Values from experiment

compound	Sommerfeld coefficient (measured) [mJ/(mol K²)]
Au	0.69
SnMo6S8 (Chevrel)	79
Nb0.9913Ta0.0087	8.02
Pd (Fm-3m, fcc)	9.36